Ca2ScHfSb4 (space group P2/m) by r²SCAN+rVV10 => mean Ca Bader volume 14.7 Å3, mean Sc Bader volume 12.3 Å3, mean Hf Bader volume 16.2 Å3, mean Sb Bader volume 41.4 Å3